Simulation summary

r2SCAN+rVV10 predicts that CeSnAsN (R-3m) has an energy above hull of 0.0 meV/atom, a cohesive energy of 4.98 eV/atom, a density of 6.58 g/cm³ and a formation energy with spin-orbit coupling of -1.061 eV/atom. As measured, BN (F-43m) has a = 3.615 Å (zincblende, 298 K). rVV10 predicts that zinc-blende boron nitride has a lattice constant a of 3.639 Å. HSE06 gives C on the O site (C_O) in Sr2GeO4 (strontium orthogermanate) (Fddd, orthorhombic) (remark: further charges may be stable) a transition level above valence band (+4/+3) of 1.37 eV, a transition level below conduction band (+4/+3) of 3.87 eV, a transition level above valence band (+3/+2) of 1.98 eV, a transition level below conduction band (+3/+2) of 3.25 eV, a transition level above valence band (+2/+1) of 2.58 eV and a transition level below conduction band (+2/+1) of 2.65 eV. r2SCAN+rVV10 predicts that Ga2 Se5 Ta1 (C2, monoclinic) has a largest atomic moment of 0.38 μB and a magnetisation of 0.00 T.